Calculated properties

K₃Sc₂RhO₆ in C2/m by r²SCAN shifted to the HSE06 gap → n(589 nm, E ⊥ ab) 1.92, na(589 nm) 2.07, RI at 589 nm (along b) 2.07